We ran r²SCAN with HSE06 band edges on Cu on Ca's site in CaCu2S2 (P-3m1) (in the growth that favours it most) and found that its formation energy with Fermi level in mid gap is -0.03 eV.
We ran r²SCAN with HSE06 band edges on F replacing S (F_S) in YAg₂GaS₄ (P1) (Wyckoff position 1a at (0.88, 0.36, 0.27), chemical potentials most favourable to the defect) and found that its formation energy with Fermi level in mid gap is 1.30 eV.
We ran r²SCAN+rVV10 with HSE06 band edges on Te vacancy in AuAlTe2 (P42/m) (in the growth that favours it most) (remark: further charges may be stable) and found that its formation energy with Fermi level in mid gap is 0.95 eV.
We ran r²SCAN with HSE06 band edges on Mg replacing Cu (Mg_Cu) in Cu₂HfTe₂Se (C2/m) (4i, frac. coords. 0.05 0 0.16, growth conditions minimizing the defect's E_form) and found that its formation energy with Fermi level in mid gap is 1.27 eV.
When As replacing S (As_S) in KNbS₂ (P6₃/mmc) (in the growth limit that most favours this defect) is calculated with r²SCAN with HSE06 band edges, the formation energy with Fermi level in mid gap is 0.69 eV.
We ran r²SCAN+rVV10 with HSE06 band edges on interstitial H (Hᵢ) in W₃Te₂Se₄ (P6̄m2) (in the growth limit that most favours this defect) and found that its formation energy with Fermi level in mid gap is 0.82 eV.
When a vacancy on the Ga sublattice (V_Ga) in Sr₂GaNbO₆ (I4/m) (in the growth limit that most favours this defect) is calculated with r²SCAN with HSE06 band edges, the formation energy with Fermi level in mid gap is 1.46 eV.
When Sb replacing Ge (Sb_Ge) in CdGeAsP (Cc) (in the growth limit that most favours this defect) is calculated with r²SCAN with HSE06 band edges, the formation energy with Fermi level in mid gap is 0.82 eV.
We ran r²SCAN with HSE06 band edges on Li on Zn's site in Zn4B6O13 (I-43m) (in the growth that favours it most) (remark: further charges may be stable) and found that its formation energy with Fermi level in mid gap is 0.23 eV.
We ran r²SCAN with HSE06 band edges on Y vacancy in γ-Y2Si2O7 (P21/c) (in the growth that favours it most) and found that its formation energy with Fermi level in mid gap is 2.42 eV.
When As on Si's site in Mg2SnSiP4 (I-4) (in the growth that favours it most) is calculated with r²SCAN with HSE06 band edges, the formation energy with Fermi level in mid gap is 1.32 eV.
We ran r²SCAN with HSE06 band edges on a vacancy on the Be sublattice (V_Be) in chalcopyrite BeSiAs₂ (in the growth limit that most favours this defect) and found that its formation energy with Fermi level in mid gap is 1.61 eV.
When an Ag antisite on the Cd site (Ag_Cd) in Ag₂CdO₄ (I4₁/a) (chemical potentials set by the host's decomposition products) is calculated with r²SCAN with HSE06 band edges, the formation energy with Fermi level in mid gap is 0.84 eV.
We ran r²SCAN with HSE06 band edges on a Mg antisite on the Sn site (Mg_Sn) in Mg₂SnGeP₄ (I4̄) (in the growth limit that most favours this defect) and found that its formation energy with Fermi level in mid gap is 1.52 eV.
We ran r²SCAN+rVV10 with HSE06 band edges on Sn replacing Bi (Sn_Bi) in BiIn₂GaS₆ (P2₁/m) (in the growth limit that most favours this defect) and found that its formation energy with Fermi level in mid gap is 0.45 eV.
When a vacancy on the Mg sublattice (V_Mg) in Mg₂HgS₃ (Fdd2) (Wyckoff position 8a at (0, 0, 0), chemical potentials most favourable to the defect) is calculated with r²SCAN with HSE06 band edges (remark: further charges may be stable), the formation energy with Fermi level in mid gap is 2.03 eV.